Calculations on D019 WIr3 with r2SCAN meta-GGA yield a mean linear thermal expansion coefficient at room temperature within the full quasi-harmonic approximation (r2SCAN) of 5.9 ppm/°C, a proportion of the positive part of the thermal expansion coefficient α at room temperature cancelled by phonons with Grüneisen parameter γ < 0, from the r2SCAN functional of 0.00 % and a thermal stress σ_th per kelvin on Si (α from r2SCAN) of 2.25 MPa/K.
Calculations on gamma-TiCu with r2SCAN meta-GGA yield a mean linear thermal expansion coefficient at room temperature within the full quasi-harmonic approximation (r2SCAN) of 10.6 ppm/°C, a proportion of the positive part of the thermal expansion coefficient α at room temperature cancelled by phonons with Grüneisen parameter γ < 0, from the r2SCAN functional of 0.00 % and a thermal stress σ_th per kelvin on Si (α from r2SCAN) of 1.87 MPa/K.
With r2SCAN meta-GGA, we obtain for double perovskite Ba2MnWO6 (space group Fm-3m) a mean linear thermal expansion coefficient at room temperature within the full quasi-harmonic approximation (r2SCAN) of 10.5 ppm/°C and a proportion of the positive part of the thermal expansion coefficient α at room temperature cancelled by phonons with Grüneisen parameter γ < 0, from the r2SCAN functional of 0.00 %.